LiBeB2N3 (Cmcm) by r2SCAN+rVV10 => unit cell volume 248.4 Å³, number of atoms in the cell 28, volume per atom 8.870 Å³
ZrCuPb2 (P4/nmm) by PET-MAD-S 1.6 (machine-learned potential) => unit cell volume (Z = 2) 174.1 Å³, volume per atom 21.76 Å³
half-Heusler magnesium silver antimonide by r²SCAN => unit cell volume 275.5 Å³, number of formula units Z 4
Pb5S2Se3 (Immm) by GGA-PBEsol => unit cell volume 546.5 Å³, number of formula units Z 2
rock-salt SnS (Fm-3m) by GGA-PBEsol => unit cell volume 188.9 Å³, number of atoms in the cell 8
La4P2S3 (P-6m2) by MACE-MPA-0 (machine-learned potential) => unit cell volume 260.4 Å³, number of formula units Z 1
Ag3PuCl2F6 (C2/m) by r2SCAN+U => unit cell volume (Z = 2) 459.6 Å³
MnZn7 (Fm-3m) by r²SCAN => unit cell volume 445.8 Å³, number of formula units Z 4